Computed values

Q: What does r²SCAN give for tetragonal Ga16 La4 Pt3 in P4/mmm?
A: The energy above hull is 67 meV/atom, the cohesive energy is 4.09 eV/atom, the states at Fermi level is 0.27 per eV per atom, the unenhanced Sommerfeld coefficient is 14.7 mJ/(mol K²), the density is 8.28 g/cm³ and the formation energy with spin-orbit coupling is -0.687 eV/atom.